- Y6GeSe5 in C2/m: r2SCAN field gradient Vzz (Ge) 0.13 ×10²¹ V/m², field gradient's asymmetry (Ge) 0.01, quadrupole coupling size (Ge) 0.632 MHz, highest NQR line (Ge) 0.105 MHz
- Mg4As2O in I4/mmm: r2SCAN field gradient Vzz (As) -1.72 ×10²¹ V/m², field gradient's asymmetry (As) 0.00, quadrupole coupling size (As) 12.9 MHz, highest NQR line (As) 6.47 MHz, field gradient Vzz (O) 0.86 ×10²¹ V/m², field gradient's asymmetry (O) 0.00
- SrYAgS3 in Pnma: r2SCAN field gradient Vzz (Ag) 3.34 ×10²¹ V/m², field gradient's asymmetry (Ag) 0.64, field gradient Vzz (Sr) -1.54 ×10²¹ V/m², field gradient's asymmetry (Sr) 0.97, quadrupole coupling size (Sr) 11.4 MHz, highest NQR line (Sr) 1.74 MHz
- NaLaTc2O8 in I-4: r2SCAN field gradient Vzz (Na) 0.021 ×10²¹ V/m², field gradient's asymmetry (Na) 0.00, quadrupole coupling size (Na) 0.053 MHz, highest NQR line (Na) 0.026 MHz, field gradient Vzz (La) -3.27 ×10²¹ V/m², field gradient's asymmetry (La) 0.00